DFT results

With GGA-PBEsol, we obtain for InVNAs (P3m1, No. 156) (remark: doubtful) a volume of the unit cell (Z = 1) of 66.75 Å³.
Calculations on RuNi3Al4 (P4/mmm) with OFR2 yield a cell volume V (8 atoms) of 96.97 Å³.
Calculations on PdAsS (P2₁3, No. 198) with GGA-PBEsol yield a unit-cell volume of 208.0 Å³ and a number of atoms in the cell of 12.
With WC, we obtain for MgCd₃S₄ (P3m1, No. 156) a volume of the unit cell of 195.8 Å³ and a number of atoms in the cell of 8.
With r2SCAN+D4, we obtain for Bi₂Sb₂Te₃ (R-3m, No. 166) a unit cell volume (hexagonal axes) of 712.3 Å³ and a number of formula units Z of 3.
With optPBE-vdW, we obtain for Sc₂SbTe (P-6m2, No. 187) a volume of the conventional unit cell (Z = 1) of 105.3 Å³.
Calculations on B3 BeSe with r2SCAN+rVV10 yield a conventional cell volume (Z = 4) of 137.0 Å³.
Calculations on Li3PaS4 (P2/c) with r²SCAN yield a cell volume of 311.0 Å³, a number of atoms in the cell of 16 and a volume per atom of 19.44 Å³.
Calculations on Janus SnSeS with r2SCAN+rVV10 yield a unit cell volume of 74.01 Å³ and a number of formula units Z of 1.
With r²SCAN, we obtain for RbS3Br (R3m) a unit cell volume (hexagonal axes, 15 atoms) of 504.8 Å³.
Calculations on U₂Co₃Al₉ (Cmcm, No. 63) with r²SCAN yield a volume of the conventional unit cell of 875.8 Å³, a number of atoms in the cell of 56 and a volume per atom of 15.64 Å³.
With MACE-MPA-0+D3(BJ) (machine-learned potential), we obtain for BaLaNO (R3m) a conventional cell volume (hexagonal axes, Z = 3) of 234.0 Å³.
With PET-MAD-S 1.6 (machine-learned potential), we obtain for Na5AgF6 (P2/m) a unit cell volume (Z = 1) of 152.1 Å³.
With MACE-MPA-0 (machine-learned potential), we obtain for MnTiVO₄ (Cm, No. 8) a unit-cell volume (14 atoms) of 159.0 Å³.
Calculations on V2CN (P63/mmc) with r²SCAN yield a cell volume V of 69.68 Å³ and a number of atoms in the cell of 8.
Calculations on Be₁₈Hf₁₈TiTe₁₈ (Pmm2, No. 25) with r2SCAN+rVV10 yield a unit-cell volume (55 atoms) of 1129 Å³.
With r²SCAN, we obtain for LaTiVO6 (P-1) a volume of the conventional unit cell of 972.0 Å³, a number of formula units Z of 8 and a volume per atom of 13.50 Å³.
Calculations on HfSe2Br2 (C2/m) with r2SCAN+rVV10 yield a cell volume (20 atoms) of 541.4 Å³.
Calculations on La₂Ni₃Pd₃Au (Cm, No. 8) with MACE-MPA-0 (machine-learned potential) yield a unit cell volume of 321.5 Å³, a number of atoms in the cell of 18 and a volume per atom of 17.86 Å³.
Calculations on Cr₃PtN (Pm-3m, No. 221) with OFR2 (remark: not the ground state; doubtful) yield a cell volume of 54.88 Å³, a number of formula units Z of 1 and a volume per atom of 10.98 Å³.
Calculations on BaAg₂SnS₂Te₂ (C2, No. 5) with LDA yield a unit cell volume of 432.9 Å³ and a number of formula units Z of 2.
With GGA-PBEsol, we obtain for MgO (Pm-3m, No. 221) a unit cell volume of 18.26 Å³ and a number of atoms in the cell of 2.
Calculations on K₂Sb₂STe₃ (P1, No. 1) with PET-OMat-S (machine-learned potential) yield a unit cell volume of 317.5 Å³ and a number of formula units Z of 1.
With PET-MAD-S 1.6 (machine-learned potential), we obtain for YNbP2 (R-3m) a conventional cell volume (hexagonal axes) of 228.2 Å³ and a number of atoms in the cell of 12.
With r²SCAN, we obtain for Hf3InGaB3 (P321) a unit-cell volume (48 atoms) of 709.0 Å³.
Calculations on MgLaAgP₂ (P3m1, No. 156) with PET-OMAD-S (machine-learned potential) yield a unit cell volume of 106.5 Å³ and a number of formula units Z of 1.
With GGA-PBEsol, we obtain for delafossite CuAlO₂ (R-3m, No. 166) a unit cell volume (hexagonal axes) of 119.1 Å³ and a number of formula units Z of 3.
Calculations on CoNiCuAl3 (Amm2) with EAM (force field) yield a unit cell volume (12 atoms) of 160.2 Å³.
Calculations on TaFe9Al2 (P4/mmm) with r²SCAN yield a volume of the unit cell (12 atoms) of 147.7 Å³.
With r2SCAN+U+rVV10, we obtain for Bi₂FePdO₆ (P-1, No. 2) a unit cell volume of 507.2 Å³, a number of formula units Z of 4 and a volume per atom of 12.68 Å³.
With r²SCAN, we obtain for Li₂RaBaH₆ (Fm-3m, No. 225) a unit cell volume of 534.8 Å³, a number of atoms in the cell of 40 and a volume per atom of 13.37 Å³.
Calculations on YScN₂ (P3m1, No. 156) with MACE-MPA-0 (machine-learned potential) (remark: doubtful) yield a conventional cell volume of 61.75 Å³ and a number of atoms in the cell of 4.